r2SCAN+U+rVV10 predicts that YMoO3 (space group Pnma) has a total magnetization of 0.00 μB per formula unit.
r²SCAN gives NbFe2Ni9 (space group P4/mmm) a total magnetization of 0.00 μB per formula unit.
rVV10 predicts that VHf2SeS5 (space group Cm) (remark: another spin order may be lower) has a total magnetization of 1.00 μB per formula unit.
r²SCAN predicts that MoCrB2 (space group I4_1md) has a total magnetization of 0.00 μB per formula unit.
PBEsol gives TiCo3 (space group I4/mmm) a total magnetization of 3.08 μB per formula unit.
optB88-vdW gives MnPt4Co5 (space group P4/m) (remark: another spin order may be lower) a total magnetization of 12.45 μB per formula unit.
PBEsol gives Ti5Ni8Ga3 (space group Pm-3m) a total magnetization of 0.00 μB per formula unit.
r2SCAN+U predicts that CaFeMo2O8 (space group P2/c) (remark: the magnetic order is undecided) has a total magnetization of 4.00 μB per formula unit.